First-principles data

crystal; symmetry; functional; result
Zr₆Co₂Al; #71; DFT-r2SCAN; "volume of the conventional unit cell (36 atoms) 708.8 Å³; volume per atom 19.69 Å³"
Al₃B₃N₅As; #156; rev-vdW-DF2; "volume of the conventional unit cell 117.1 Å³; number of formula units Z 1"
SrSnF₆; #148; DFT-r2SCAN; "volume of the conventional unit cell (hexagonal axes) 478.6 Å³; number of atoms in the cell 24"
PtNiGe₂; #26; DFT-PBE; "volume of the conventional unit cell 123.9 Å³; number of formula units Z 2"
lithium cuprate; #15; SevenNet-0 (machine-learned potential); "volume of the conventional unit cell 214.4 Å³; number of atoms in the cell 20"
ordered Sn₀.₅Ge₀.₅Se; #11; rev-vdW-DF2; volume of the conventional unit cell (8 atoms) 204.7 Å³
Pd₃In₂Sn₃; #166; DFT-HSE06; "volume of the conventional unit cell (hexagonal axes) 493.8 Å³; number of atoms in the cell 24; volume per atom 20.57 Å³"
RbPbIrH6; P3m1; DFT (LDA); "volume of the conventional unit cell 117.6 Å³; number of atoms in the cell 9"
Sr6RhSb2; P-62m; r²SCAN+rVV10; "volume of the conventional unit cell 311.8 Å³; number of atoms in the cell 9"
Cr₂FeP₃; #62; DFT-r2SCAN; "volume of the conventional unit cell 309.8 Å³; number of formula units Z 4; volume per atom 12.91 Å³"
In₄AlN₃P₂; #160; PET-OMat-S (machine-learned potential); volume of the conventional unit cell (hexagonal axes, Z = 3) 556.5 Å³
Mg₂₄Zn₇TiS₃₂; #221; DFT-PBEsol; "volume of the conventional unit cell (64 atoms) 1092 Å³; volume per atom 17.07 Å³"
LiPaO₃; #221; DFT-r2SCAN; volume of the conventional unit cell (5 atoms) 80.65 Å³
In₃AlP₂Sb₂; #35; DFT-PBEsol; "volume of the conventional unit cell 453.1 Å³; number of formula units Z 2; volume per atom 28.32 Å³"
Nb₃GaSi₅; #152; DFT-r2SCAN; "volume of the conventional unit cell (27 atoms) 401.2 Å³; volume per atom 14.86 Å³"
cesium orthoborate; #176; DFT-PBE; "volume of the conventional unit cell 432.0 Å³; number of formula units Z 2; volume per atom 30.86 Å³"